Computed values

MgZnS2 [Cm] | r²SCAN | peak center of the strongest Raman line: 99 cm-1 | area % of the strongest Raman peak: 20 | Raman efficiency of the strongest peak: 11 ×10⁻⁹ per cm per sr | combined scattering efficiency of all Raman-active modes: 56 ×10⁻⁹ per cm per sr | isotropic average of the electronic dielectric tensor: 4.52
beta-ZrMo2O8 | r²SCAN | peak center of the strongest Raman line: 1004 cm-1 | area % of the strongest Raman peak: 18 | Raman efficiency of the strongest peak: 430 ×10⁻⁹ per cm per sr | combined scattering efficiency of all Raman-active modes: 2400 ×10⁻⁹ per cm per sr | isotropic average of the electronic dielectric tensor: 4.55
MgPtO3 [R3c] | r²SCAN | peak center of the strongest Raman line: 381 cm-1 | area % of the strongest Raman peak: 19 | Raman efficiency of the strongest peak: 640 ×10⁻⁹ per cm per sr | combined scattering efficiency of all Raman-active modes: 3400 ×10⁻⁹ per cm per sr | isotropic average of the electronic dielectric tensor: 8.14
Y2ZrO5 [Pnma] | r²SCAN | peak center of the strongest Raman line: 408 cm-1 | area % of the strongest Raman peak: 12 | Raman efficiency of the strongest peak: 46 ×10⁻⁹ per cm per sr | combined scattering efficiency of all Raman-active modes: 390 ×10⁻⁹ per cm per sr | isotropic average of the electronic dielectric tensor: 4.67
In3AlAs4 [P-43m] | r2SCAN+rVV10 and r2SCAN | peak center of the strongest Raman line: 215 cm-1 | area % of the strongest Raman peak: 47 | Raman efficiency of the strongest peak: 4300 ×10⁻⁹ per cm per sr | combined scattering efficiency of all Raman-active modes: 9100 ×10⁻⁹ per cm per sr | isotropic average of the electronic dielectric tensor: 10.96
In2S5 [Cc] | r2SCAN+rVV10 and r2SCAN | peak center of the strongest Raman line: 236 cm-1 | area % of the strongest Raman peak: 11 | Raman efficiency of the strongest peak: 1000 ×10⁻⁹ per cm per sr | combined scattering efficiency of all Raman-active modes: 9800 ×10⁻⁹ per cm per sr | isotropic average of the electronic dielectric tensor: 6.56
Si clathrate VIII | r²SCAN | peak center of the strongest Raman line: 465 cm-1 | area % of the strongest Raman peak: 21 | Raman efficiency of the strongest peak: 520 ×10⁻⁹ per cm per sr | combined scattering efficiency of all Raman-active modes: 2400 ×10⁻⁹ per cm per sr | isotropic average of the electronic dielectric tensor: 10.86; vs experiment: Si (phase not stated): electronic permittivity = 12 (optical dielectric constant)
Cu3NbTe2S2 [Cmm2] | r²SCAN | peak center of the strongest Raman line: 236 cm-1 | area % of the strongest Raman peak: 23 | Raman efficiency of the strongest peak: 2800 ×10⁻⁹ per cm per sr | combined scattering efficiency of all Raman-active modes: 12000 ×10⁻⁹ per cm per sr | isotropic average of the electronic dielectric tensor: 7.67